DFT results

| Crystal | Symmetry | expt. | Functional | Remark | Result |
|---|---|---|---|---|---|
| PaV3O6 | R3 | - | r²SCAN+U | - | highest magnetic moment on any atom 2.03 Bohr magnetons; μ_0M_s 0.20 T; ferromagnetic stabilization energy relative to the lowest competing magnetic order -47 meV per magnetic atom |
| rutile FeF2 | P42/mnm | ordered moment 4 μB (for Fe, 23 K); FeF2 (amorphous): saturation moment per atom 1.3 μB (film, approximate; saturated at high field, below 21 K, magnetization) | r²SCAN+U | - | highest magnetic moment on any atom 3.45 Bohr magnetons; μ_0M_s 0.00 T; ferromagnetic stabilization energy relative to the lowest competing magnetic order -19 meV per magnetic atom |
| MoNaN2 | Pbca | - | r2SCAN | the magnetic order is undecided | highest magnetic moment on any atom 0.30 Bohr magnetons; μ_0M_s 0.00 T; magnitude of the spin polarisation P at the Fermi energy 0.00 %; ferromagnetic stabilization energy relative to the lowest competing magnetic order -2 meV per magnetic atom |
| WSiO4 | Cc | - | r²SCAN+U | - | highest magnetic moment on any atom 0.95 Bohr magnetons; μ_0M_s 0.00 T; ferromagnetic stabilization energy relative to the lowest competing magnetic order -10 meV per magnetic atom |
| Co3Fe2Mn | P4/mmm | - | revTPSS | - | highest magnetic moment on any atom 3.04 Bohr magnetons; μ_0M_s 2.39 T; magnitude of the spin polarisation P at the Fermi energy 37 %; ferromagnetic stabilization energy relative to the lowest competing magnetic order 147 meV per magnetic atom |
| Cu2Ti | Cmcm | - | r2SCAN | - | highest magnetic moment on any atom 0.57 Bohr magnetons; μ_0M_s 0.00 T; magnitude of the spin polarisation P at the Fermi energy 0.00 %; ferromagnetic stabilization energy relative to the lowest competing magnetic order -11 meV per magnetic atom |
| Mn5V4O12 | C2/c | - | r²SCAN+U | - | highest magnetic moment on any atom 4.01 Bohr magnetons; μ_0M_s 0.15 T; ferromagnetic stabilization energy relative to the lowest competing magnetic order -21 meV per magnetic atom |
| HfCoO3 | P6_3mc | - | r²SCAN+U | the magnetic order is undecided | highest magnetic moment on any atom 2.52 Bohr magnetons; μ_0M_s 0.00 T |
| NpGdTe4 | P4mm | - | r2SCAN | the magnetic order is undecided | highest magnetic moment on any atom 7.04 Bohr magnetons; μ_0M_s 0.71 T; magnitude of the spin polarisation P at the Fermi energy 16 %; ferromagnetic stabilization energy relative to the lowest competing magnetic order 4 meV per magnetic atom |
| CoNi4Li3O8 | C2/m | - | r2SCAN | the magnetic order is undecided | highest magnetic moment on any atom 1.59 Bohr magnetons; μ_0M_s 0.17 T; magnitude of the spin polarisation P at the Fermi energy 100 %; ferromagnetic stabilization energy relative to the lowest competing magnetic order -63 meV per magnetic atom |
| CrWO4 | Cmmm | - | r²SCAN+U | - | highest magnetic moment on any atom 2.47 Bohr magnetons; μ_0M_s 0.73 T; ferromagnetic stabilization energy relative to the lowest competing magnetic order 3 meV per magnetic atom |
| eta-Fe3Nb3N | Fd-3m | - | r2SCAN | - | highest magnetic moment on any atom 2.74 Bohr magnetons; μ_0M_s 0.87 T; magnitude of the spin polarisation P at the Fermi energy 89 %; ferromagnetic stabilization energy relative to the lowest competing magnetic order 87 meV per magnetic atom |
| NpSe3 | P2_1/m | - | r²SCAN+rVV10 | the magnetic order is undecided | highest magnetic moment on any atom 3.07 Bohr magnetons; μ_0M_s 0.00 T; magnitude of the spin polarisation P at the Fermi energy 0.00 %; ferromagnetic stabilization energy relative to the lowest competing magnetic order -1 meV per magnetic atom |
| ScFeZn2O5 | Pca2_1 | - | r²SCAN+U | - | highest magnetic moment on any atom 3.80 Bohr magnetons; μ_0M_s 0.00 T; ferromagnetic stabilization energy relative to the lowest competing magnetic order -133 meV per magnetic atom |
| Sr4La2Bi2Mg3NiTa4O24 | P-1 | - | r2SCAN | the magnetic order is undecided | highest magnetic moment on any atom 1.66 Bohr magnetons; μ_0M_s 0.05 T; ferromagnetic stabilization energy relative to the lowest competing magnetic order -0.2 meV per magnetic atom |